When La2Ta3O8S2 [Pnnm, no. 58] is calculated with r2SCAN shifted to the HSE06 gap, the refractive index extrapolated to infinite wavelength is 2.37, the optical dielectric constant is 5.61, the n(589 nm) is 2.53, the zero-frequency electronic birefringence Δn(0) is 0.253, the optical anisotropy Δn (589 nm) is 0.447 and the threshold energy for direct absorption of 1 per micrometer is 2.05 eV.
When copper(II) hydrogen sulfate(11-1) [P2_1/c, no. 14] is calculated with r2SCAN+U+rVV10, the γ_surf is 0.34 J/m^2.
We ran r2SCAN+U on Cs4Pb3PuBr12 [C2/m, no. 12] and found that its Bader partial charge averaged over Cs sites is 0.88 e, its Bader partial charge averaged over Pb sites is 1.19 e, its Bader partial charge averaged over Pu sites is 1.54 e and its Bader partial charge averaged over Br sites is -0.72 e.
We ran hybrid DFT (HSE06) on CaCuO2 [P4/mmm, no. 123] (+1.5% [110] uniaxial strain, lateral dimensions fixed) and found that its lowest optical-branch frequency at the BZ center (negative for an imaginary mode) is 162.0 1/cm.
We ran DFT (r2SCAN) on cobalt dioxide [I4/m, no. 87] and found that its max. atomic moment is 0.65 μB, its μ_0M_s is 0.00 T and its energy by which FM order is favored over the best competing order is -3 meV per magnetic atom.
When HfSn2PtSe8 [P2/m, no. 10] is calculated with DFT-LDA (remark: doubtful: the gap is so narrow that the bands may be inverted), the harmonic mean of the directional hole effective masses is 0.431 m_0.
When V4AgGaC2(11-20) [P-6m2, no. 187] (4.3 Å thick film) is calculated with WC, the DOS within ~0.2 eV of E_F is 0.571 states/eV per atom.
When AgInI4 [I-4, no. 82] is calculated with r2SCAN+rVV10, the ⟨V_Bader⟩(Ag) is 25.3 Å3, the ⟨V_Bader⟩(In) is 21.8 Å3 and the ⟨V_Bader⟩(I) is 48.2 Å3.
When niobium trialuminide [P4/mmm, no. 123] is calculated with PET-OMat-S (machine-learned potential), the volume is 16.9 Å3/atom.
We ran PET-OMAD-S+D3(BJ) (machine-learned potential) on Sn4GeS4Se6 [P3m1, no. 156] (remark: doubtful: it relaxed to a cell whose proportions differ from the given one's by over 8%) and found that its shear modulus (VRH average) is 21.32 GPa, its E_Hill is 55.06 GPa, its elastic stiffness constant C11 is 113.9 GPa, its elastic stiffness constant C12 is 40.95 GPa, its elastic stiffness constant C13 is 30.26 GPa and its elastic stiffness constant C33 is 36.68 GPa.
We ran r2SCAN+U on Sr2NiSbO6 [I4/m, no. 87] and found that its magnetic moment per atom is 0.10 μB/atom.
We ran DFT (r2SCAN) on Cs2ZnSn [Cmcm, no. 63] and found that its closest Zn–Sn contact distance is 2.58 Å and its closest Cs–Zn contact distance is 3.86 Å.